Simulation summary

Ti2Ga3 (P4/m)
functional: DFT (r2SCAN)
modulus of rigidity (G): 78.7 GPa
elastic modulus: 194 GPa
Poisson's ratio σ: 0.23
density: 6.54 g/cm³
K: 119 GPa
Ranganathan–Ostoja-Starzewski anisotropy index: 0.28